Crystal; Space group; System; Method; Remark; Result
Sr3SbBO3; P63/mmc; Sb vacancy; r²SCAN with HSE06 band edges; -; "0–0 transition energy for electron capture starting from charge state +2 2.10 eV; structural relaxation energy after a defect of charge +2 captures an electron 0.48 eV; ⟨ħω⟩ (e⁻ capture, initial q = +2) 37 meV; lower-bound Huang-Rhys factor for capture of an electron by the defect with charge +2 13.1; classical nonradiative multiphonon (NMP) barrier for electron capture in charge state +2 1.38 eV; vertical emission energy for radiative electron capture by the +2 state 1.62 eV"
ZnCN2; I-42d; Er on Zn's site; r²SCAN with HSE06 band edges; -; "zero-phonon transition energy for hole capture by the q = -1 defect 3.34 eV; Franck–Condon shift for hole capture at charge -1 1.09 eV; mean phonon energy ħω for hole capture at q = -1 93 meV; classical barrier for nonradiative hole capture in charge state -1 1.16 eV; PL band maximum ħω_max for radiative capture of a VBM hole in charge state -1 2.25 eV; free-to-bound emission linewidth at 300 K (hole capture in charge state -1) 0.77 eV"
Li2Mg2(SO4)3; Pbcn; C on O's site, site 8d at 0.18 0.17 0.74; r²SCAN with HSE06 band edges; further charges may be stable; "0–0 transition energy for electron capture starting from charge state +1 4.20 eV; structural relaxation energy after a defect of charge +1 captures an electron 1.51 eV; ⟨ħω⟩ (e⁻ capture, initial q = +1) 85 meV; classical nonradiative multiphonon (NMP) barrier for electron capture in charge state +1 1.19 eV; vertical emission energy for radiative electron capture by the +1 state 2.69 eV; spectral width of the emission at T = 300 K (e⁻ capture, initial q = +1) 0.88 eV"
ordered In0.75Al0.25P; P-43m, cubic; interstitial phosphorus; r²SCAN with HSE06 band edges; -; "zero-phonon transition energy for hole capture by the q = 0 defect 1.09 eV; Franck–Condon shift for hole capture at charge 0 0.79 eV"
diamond (carbon); -; substitutional gadolinium; DD-RSH-CAM; -; "0–0 transition energy for electron capture starting from charge state 0 3.02 eV; ⟨ħω⟩ (e⁻ capture, initial q = 0) 68 meV; spectral width of the emission at T = 300 K (e⁻ capture, initial q = 0) 0.41 eV"
Ca2MgO3; P-3m1, trigonal; substitutional cobalt impurity at the magnesium site; r²SCAN with HSE06 band edges; -; "zero-phonon transition energy for hole capture by the q = -1 defect 3.90 eV; Franck–Condon shift for hole capture at charge -1 0.99 eV; mean phonon energy ħω for hole capture at q = -1 58 meV; lower bound to the Huang-Rhys S factor for hole capture at a centre in charge state -1 17.1; classical barrier for nonradiative hole capture in charge state -1 2.15 eV; PL band maximum ħω_max for radiative capture of a VBM hole in charge state -1 2.91 eV"
Ba2YAlSe5; P-1; Ba on Y's site; r²SCAN+rVV10 with HSE06 band edges; -; "0–0 transition energy for electron capture starting from charge state 0 1.85 eV; structural relaxation energy after a defect of charge 0 captures an electron 0.66 eV; ⟨ħω⟩ (e⁻ capture, initial q = 0) 19 meV; lower-bound Huang-Rhys factor for capture of an electron by the defect with charge 0 34.3; classical nonradiative multiphonon (NMP) barrier for electron capture in charge state 0 0.55 eV; vertical emission energy for radiative electron capture by the 0 state 1.20 eV"
BiO(NO3) (bismuthyl nitrate); Pcca, orthorhombic; lithium interstitial; r²SCAN+rVV10 with HSE06 band edges; further charges may be stable; "zero-phonon transition energy for hole capture by the q = 0 defect 3.28 eV; Franck–Condon shift for hole capture at charge 0 1.64 eV; PL band maximum ħω_max for radiative capture of a VBM hole in charge state 0 1.64 eV; free-to-bound emission linewidth at 300 K (hole capture in charge state 0) 0.88 eV"